With r2SCAN+D3(BJ)+SOC, we obtain for HfRh2Zn (Fm-3m) an enthalpy of formation of -0.9 eV atom⁻¹.
Calculations on In2GaAl2As5 (indium gallium aluminum arsenide) (I-4m2, tetragonal) with DFT-LDA (remark: doubtful: it includes the strain energy of another functional's geometry) yield an enthalpy of formation of -0.3 eV atom⁻¹.
With r2SCAN meta-GGA, we obtain for FeGa2AlN4 (iron gallium aluminum nitride) (P21, monoclinic) an enthalpy of formation of -0.7 eV atom⁻¹.
With r2SCAN meta-GGA, we obtain for ordered Hf1.5Zr0.5Pd (P4mm, tetragonal) an enthalpy of formation of -0.5 eV atom⁻¹.
With HSE06+D3, we obtain for thallium(I) telluride (Tl2Te) (P-3m1, trigonal) an enthalpy of formation of -0.3 eV atom⁻¹. Measurements on Tl2Te (C2/c) find a formation enthalpy of -92 kJ/mol (298 K).
With r2SCAN meta-GGA, we obtain for the Nb-V-Mn compound Nb2VMn3 (P63/mmc, hexagonal) an enthalpy of formation of -0.1 eV atom⁻¹.
Calculations on TaWS4 (tantalum tungsten sulfide) (R3m, rhombohedral) (1/1 superlattice) with rVV10 yield an enthalpy of formation of -1.0 eV atom⁻¹.
Calculations on the Au-Cu-In compound AuCu6In (P-6m2, hexagonal) with PET-OMat-S (machine-learned potential) yield an enthalpy of formation of 0.0 eV atom⁻¹.
Calculations on Sr6Mn2RuO12 (strontium manganese ruthenium oxide) (C2/m, monoclinic) with r2SCAN+U yield an enthalpy of formation of -2.7 eV atom⁻¹.
With r2SCAN meta-GGA, we obtain for tellurium tetrachloride (TeCl4) (C2/c, monoclinic) an enthalpy of formation of -0.7 eV atom⁻¹. As measured, it has a formation enthalpy of -0.671 eV/atom (298 K).
With AM05, we obtain for Pt5AuP (platinum gold phosphide) (P4/mmm, tetragonal) an enthalpy of formation of -0.2 eV atom⁻¹.
With PET-OMAD-S (machine-learned potential), we obtain for the Ba-Cu-Au-Zn compound Ba4CuAu2Zn (Cm, monoclinic) an enthalpy of formation of -0.3 eV atom⁻¹.